triclinic BiSn4In2Ni6Sb (No. 1) / PBEsol+DMFT / electronic heat capacity coefficient: 17.71 mJ/(mol K²)
tetragonal FeIrTiGe (No. 119) / PBEsol+DMFT / electronic heat capacity coefficient: 6.328 mJ/(mol K²)
orthorhombic Pd3Co5 (No. 38) / PBEsol+DMFT / electronic heat capacity coefficient: 238.40 mJ/(mol K²)
hexagonal PdCo5 (No. 187) / PBEsol+DMFT / electronic heat capacity coefficient: 93.78 mJ/(mol K²)